* C2 Ta1 Ti1 [P-6m2]: SCAN unit cell volume (12 atoms) 130.6 Å³
* Al2 In2 O1 S5 [C2]: MACE-MPA-0 (machine-learned potential) unit cell volume 369.4 Å³, number of formula units Z 2, volume per atom 18.47 Å³
* YBi2O4Br [P4/mmm]: GGA-PBEsol unit cell volume 135.7 Å³, number of formula units Z 1
* Co13O16 [R-3m]: r²SCAN+U unit cell volume (hexagonal axes) 828.2 Å³, number of formula units Z 3
* cobalt phosphoselenide [Pbca]: SOGGA unit cell volume 337.0 Å³, number of atoms in the cell 24, volume per atom 14.04 Å³
* C6 Nb1 Ta5 [Pmmm]: GGA-PBE unit cell volume (12 atoms) 134.8 Å³
* Ag1 As2 Zr6 [P-62m]: r²SCAN unit cell volume (9 atoms) 184.5 Å³
* dithallium tritelluride [Cc]: vdW-DF-cx unit cell volume (20 atoms) 673.0 Å³
* At2 I1 [C2]: rVV10 unit cell volume 546.7 Å³, number of formula units Z 4
* Al1 Ni4 Si3 [R3]: r²SCAN unit cell volume (hexagonal axes) 270.0 Å³, number of formula units Z 3
* Lu2AlSi2 [Immm]: HSE unit cell volume 191.0 Å³, number of atoms in the cell 10
* Au2 Cd1 Si1 Te4 [I-42m]: HSE12s unit cell volume 493.5 Å³, number of formula units Z 2, volume per atom 30.84 Å³
* Au2 In6 Sn1 [P-3m1]: GGA-PBEsol unit cell volume (Z = 2) 455.7 Å³, volume per atom 25.31 Å³
* Ag2 Ca1 Sn2 [Fmmm]: vdW-DF2 unit cell volume 557.6 Å³, number of formula units Z 4
* wurtzite cadmium selenide [P6<sub>3</sub>mc]: PET-MAD-S 1.6+D3(BJ) (machine-learned potential) unit cell volume 113.4 Å³, number of formula units Z 2
* Mo1 O6 W1 [Pc]: r²SCAN+rVV10 unit cell volume 202.4 Å³, number of formula units Z 2